Compound & Space group & Method & Calculated band-gap energy [eV] \\
\hline
La2NTeF & I-4m2 & r²SCAN & 2.2 \\
MgNiVO(PO4)2 & Pnma & HSE06 & 3.5 \\